Computed values

When Au₃Cu₃Sn₅Bi (space group P3m1) is calculated with DFT-r2SCAN, the cell volume V (12 atoms) is 255.3 Å³.
We ran DFT-r2SCAN on ordered Mg₀.₂₅Hg₀.₇₅ (space group Pm3̄m) and found that its unit cell volume (4 atoms) is 89.00 Å³ and its volume per atom is 22.25 Å³.
When CsLaP₄O₁₂ (space group P2₁) is calculated with r2SCAN+rVV10, the cell volume (36 atoms) is 583.2 Å³.
When InSe (indium monoselenide) (space group Pnnm) is calculated with DFT-HSE06, the cell volume (Z = 4) is 225.1 Å³.
We ran DFT-PBEsol on Ga₂SbS₄ (space group I4/m) and found that its unit cell volume is 314.4 Å³ and its number of formula units Z is 2.
We ran DFT-r2SCAN on low cristobalite (silicon dioxide) and found that its volume of the conventional unit cell (Z = 4) is 171.9 Å³.
When Cd2GeSe4 (space group Pnma) is calculated with HSEsol, the volume of the conventional unit cell (28 atoms) is 705.9 Å³.
When TiCo₄Ge₃ (space group I4/mmm) is calculated with BEEF-vdW, the volume of the conventional unit cell (16 atoms) is 201.4 Å³.
We ran DFT-r2SCAN on PbSnO4 (space group I-4m2) and found that its cell volume V is 176.9 Å³ and its number of formula units Z is 2.
When Zr₂Ni₇ (space group C2/m) is calculated with EAM (force field), the unit cell volume (Z = 2) is 223.9 Å³ and the volume per atom is 12.44 Å³.
When cubic BaSnO3 (space group Pm-3m) is calculated with r2SCAN0, the conventional cell volume (Z = 1) is 68.95 Å³.
When ordered In₀.₅Al₀.₅Bi (space group Pccm) is calculated with r2SCAN+rVV10, the unit-cell volume (8 atoms) is 241.4 Å³.
When Pd3PtTe4 (space group C2/m) is calculated with DFT-r2SCAN, the cell volume V (Z = 2) is 348.6 Å³.
We ran r2SCAN+rVV10 on Bi₂Te₃ (bismuth(III) telluride) (space group C2/m) and found that its unit cell volume is 693.0 Å³ and its number of atoms in the cell is 20.
We ran GFN1-xTB (tight binding) on ordered Si₀.₅Ge₀.₂₅Sn₀.₂₅ (space group Fmm2) and found that its volume of the unit cell (16 atoms) is 415.0 Å³.
We ran DFT-r2SCAN on MgPtO3 (space group P6322) and found that its unit cell volume (10 atoms) is 114.5 Å³ and its volume per atom is 11.45 Å³.